DFT results

Task: estimate the r²SCAN+rVV10 result for CaCu<sub>6</sub>Ge<sub>2</sub> (I4/mmm).
Answer: total magnetic moment per formula unit 0.00 μB

Task: estimate the r²SCAN+U result for Rb<sub>2</sub>FeF<sub>6</sub> (I4/mmm) (remark: the magnetic order is undecided).
Answer: total magnetic moment per formula unit 4.00 μB

Task: estimate the DFT-PBEsol result for Lu<sub>2</sub>Fe<sub>2</sub>O<sub>3</sub>Se<sub>2</sub> (I4/mmm) (remark: another spin order may be lower).
Answer: total magnetic moment per formula unit 6.23 μB

Task: estimate the TASK result for FePdCu<sub>2</sub> (I-4m2) (remark: another spin order may be lower).
Answer: total magnetic moment per formula unit 3.74 μB

Task: estimate the DFT (r2SCAN) result for Sc3N2H2 (R-3m).
Answer: total magnetic moment per formula unit 0.00 μB

Task: estimate the r²SCAN+D4 result for YScBr<sub>6</sub> (R3).
Answer: total magnetic moment per formula unit 0.00 μB

Q: What does DFT (r2SCAN) give for TiVWMo (F-43m)?
A: The total magnetic moment per formula unit is 0.00 μB.

Q: What does r²SCAN+rVV10 give for Gd<sub>6</sub>FeBi<sub>2</sub> (P-62m)?
A: The total magnetic moment per formula unit is 46.10 μB.

Task: estimate the DFT (r2SCAN) result for MgZr<sub>7</sub>Al<sub>6</sub> (P-6m2).
Answer: total magnetic moment per formula unit 0.00 μB

Q: What does BLYP give for IrAu (Pm-3m)?
A: The total magnetic moment per formula unit is 0.00 μB.

Task: estimate the r²SCAN+rVV10 result for Tl<sub>2</sub>TcBr<sub>5</sub>Cl (I4mm).
Answer: total magnetic moment per formula unit 0.00 μB

Task: estimate the r²SCAN+D4 result for Zr<sub>2</sub>Se<sub>3</sub> (Immm).
Answer: total magnetic moment per formula unit 0.00 μB

Task: estimate the DFT (r2SCAN) result for Mg<sub>5</sub>Zn<sub>2</sub>O<sub>7</sub> (Pmmn).
Answer: total magnetic moment per formula unit 0.00 μB

Task: estimate the DFT (r2SCAN) result for Ti4WC4N (R-3m).
Answer: total magnetic moment per formula unit 0.00 μB

Q: What does r²SCAN+U give for Mg<sub>2</sub>V<sub>4</sub>O<sub>9</sub> (Cc)?
A: The total magnetic moment per formula unit is 6.0 μB.

Q: What does DFT (r2SCAN) give for PbBi4Ta2O11Te (P21)?
A: The total magnetic moment per formula unit is 0.00 μB.

Task: estimate the DFT (r2SCAN) result for MgSbF<sub>5</sub> (P2<sub>1</sub>/c).
Answer: total magnetic moment per formula unit 0.00 μB

Task: estimate the HSEsol result for TbAgTe<sub>2</sub> (P-42<sub>1</sub>m) (remark: not the ground state).
Answer: total magnetic moment per formula unit 6.0 μB

Q: What does DFT (r2SCAN) give for Rh<sub>2</sub>RuO<sub>6</sub> (P4<sub>2</sub>/mnm)?
A: The total magnetic moment per formula unit is 0.04 μB.

Q: What does r²SCAN+rVV10 give for Ba<sub>5</sub>As<sub>2</sub>O<sub>2</sub> (Ima2)?
A: The total magnetic moment per formula unit is 0.00 μB.

Q: What does AM05 give for Ti<sub>2</sub>WMoCo<sub>8</sub> (P3m1) (remark: another spin order may be lower)?
A: The total magnetic moment per formula unit is 4.98 μB.

Q: What does DFT (r2SCAN) give for Sr<sub>8</sub>In<sub>2</sub>Ge (C2/m)?
A: The total magnetic moment per formula unit is 1.96 μB.

Q: What does AM05 give for TiMnCo<sub>4</sub>Sn<sub>2</sub> (P4/nmm) (remark: another spin order may be lower)?
A: The total magnetic moment per formula unit is 6.97 μB.

Task: estimate the r²SCAN+rVV10 result for MgIn<sub>2</sub>Se<sub>2</sub>I<sub>2</sub> (R-3m).
Answer: total magnetic moment per formula unit 0.00 μB

Q: What does r²SCAN+rVV10 give for Mg4Te3S (R3m)?
A: The total magnetic moment per formula unit is 0.00 μB.

Q: What does DFT (r2SCAN) give for BaLaO2 (Pm) (remark: the magnetic order is undecided)?
A: The total magnetic moment per formula unit is 0.06 μB.

Q: What does DFT (r2SCAN) give for Sr<sub>2</sub>Mg<sub>2</sub>P<sub>3</sub> (C2/m)?
A: The total magnetic moment per formula unit is 0.00 μB.

Q: What does DFT (r2SCAN) give for Ca<sub>3</sub>NbO<sub>6</sub> (R-3) (remark: the magnetic order is undecided)?
A: The total magnetic moment per formula unit is 1.0 μB.

Task: estimate the r²SCAN+rVV10 result for LaNbF7 (P-1) (remark: the magnetic order is undecided).
Answer: total magnetic moment per formula unit 0.00 μB

Q: What does DFT-PBE give for ThRuAl2 (Cmcm)?
A: The total magnetic moment per formula unit is 0.00 μB.

Q: What does r²SCAN+rVV10 give for SbAs3Se6 (P-1)?
A: The total magnetic moment per formula unit is 0.00 μB.

Q: What does DFT (r2SCAN) give for Tl<sub>2</sub>W<sub>3</sub>Mo<sub>3</sub>Te<sub>6</sub> (P-6)?
A: The total magnetic moment per formula unit is 0.00 μB.